Compound; Symmetry; Case; Method; Remark; Result
tetragonal Pt2IrTi; P4/mmm; -; GGA-PBEsol; -; "density of states within about 0.2 eV of the Fermi level 0.557 states/eV per atom; mean Fermi velocity 4.122 10⁵ m/s; shear modulus (Hill average) 157.6 GPa; Young's modulus (Hill average) 400.1 GPa; elastic constant C11 447.8 GPa; elastic constant C12 209.7 GPa"
rhombohedral MnTeS2; R-3m; +1% (0001) biaxial strain; r2SCAN-L; -; "density of states within about 0.2 eV of the Fermi level 0.748 states/eV per atom; mean Fermi velocity 3.576 10⁵ m/s; spin polarisation near the Fermi level -41.77 %; largest spin moment on one atom 2.149 μB"
orthorhombic NiMnCo2B2; Fmm2; shear strain of +0.75% between the [001] and [100] directions; HSE; -; "density of states within about 0.2 eV of the Fermi level 0.141 states/eV per atom; spin polarisation near the Fermi level 63.71 %; largest spin moment on one atom 3.631 μB; energy relative to the unstrained cell 0.218 meV/atom; shear stress 1.021 GPa"
cubic AlMn4Ti; F-43m; -1.5% (111) biaxial strain; GGA-PBEsol; -; "density of states within about 0.2 eV of the Fermi level 1.243 states/eV per atom; energy relative to the unstrained cell 6.720 meV/atom; mean in-plane stress, positive in tension -5.941 GPa"
orthorhombic Rh2CaB2; Fddd; -; AM05; -; density of states within about 0.2 eV of the Fermi level 0.199 states/eV per atom
cubic FeMo3; Pm-3n; at the lattice parameters of V3Fe; AM05; doubtful; density of states within about 0.2 eV of the Fermi level 1.273 states/eV per atom
tetragonal SnCu2AgAu2; P-4m2; -; HSE; -; density of states within about 0.2 eV of the Fermi level 0.272 states/eV per atom
tetragonal Sn2Co; I4/mcm; -; HSE; -; density of states within about 0.2 eV of the Fermi level 0.299 states/eV per atom